Computed values

Q: What does DFT (r2SCAN) give for tetragonal Mg$_{4}$Co$_{2}$Pd$_{5}$Sb$_{4}$ in P-42m?
A: The conventional cell volume is 261.8 Å³, the number of atoms in the cell is 15 and the volume per atom is 17.45 Å³.

Q: What does DFT (r2SCAN) give for trigonal BaCd$_{2}$P$_{2}$ in P-3m1?
A: The conventional cell volume (Z = 1) is 128.8 Å³ and the volume per atom is 25.75 Å³.

Task: estimate the r²SCAN+U result for trigonal BaCoWO$_{6}$ in P312.
Answer: conventional cell volume 128.4 Å³, number of atoms in the cell 9 and volume per atom 14.27 Å³

Q: What does DFT (r2SCAN) give for tetragonal Zn$_{2}$OS in I-42d?
A: The conventional cell volume (Z = 4) is 244.3 Å³ and the volume per atom is 15.27 Å³.

Task: estimate the PET-OMat-S (machine-learned potential) result for trigonal Sn$_{3}$Si$_{3}$C$_{2}$ in P3m1.
Answer: conventional cell volume 146.8 Å³ and number of formula units Z 1

Q: What does DFT (r2SCAN) give for trigonal AgPdIrO$_{6}$ in P-31c?
A: The conventional cell volume is 213.5 Å³ and the number of formula units Z is 2.

Q: What does MACE-MPA-0 (machine-learned potential) give for monoclinic HfSnGe$_{4}$Si$_{2}$O$_{16}$ in C2/m?
A: The conventional cell volume (Z = 2) is 478.1 Å³.

Q: What does DFT (r2SCAN) give for RbScS2 in R-3m?
A: The conventional cell volume (hexagonal axes, 12 atoms) is 292.2 Å³.

Task: estimate the DFT (PBE) result for rutile SnO$_{2}$ in P4$_{2}$/mnm.
Answer: conventional cell volume (6 atoms) 75.70 Å³

Task: estimate the DFT (r2SCAN) result for tetragonal LaCrC$_{2}$ in P4/nmm.
Answer: conventional cell volume 117.0 Å³ and number of formula units Z 2

Q: What does DFT (r2SCAN) give for cubic perovskite BaMoO$_{3}$?
A: The conventional cell volume is 66.04 Å³, the number of formula units Z is 1 and the volume per atom is 13.21 Å³.

Task: estimate the DFT (r2SCAN) result for tetragonal Y$_{2}$MgGe$_{2}$ in P4/mbm.
Answer: conventional cell volume 223.8 Å³, number of formula units Z 2 and volume per atom 22.38 Å³

Q: What does DFT (r2SCAN) give for orthorhombic Li$_{2}$Y$_{2}$Ge$_{3}$ in Cmcm?
A: The conventional cell volume (28 atoms) is 535.1 Å³.

Q: What does r²SCAN+rVV10 give for rhombohedral Ba$_{3}$Pb$_{6}$As$_{4}$S$_{15}$ in R3m?
A: The conventional cell volume (hexagonal axes) is 2237 Å³, the number of atoms in the cell is 84 and the volume per atom is 26.63 Å³.

Task: estimate the EAM (force field) result for Ta4Mo in C2/m.
Answer: conventional cell volume 174.5 Å³ and number of formula units Z 2

Task: estimate the PET-OMat-S (machine-learned potential) result for TiHf2NbO8 in C2/m.
Answer: conventional cell volume (Z = 2) 291.2 Å³ and volume per atom 12.13 Å³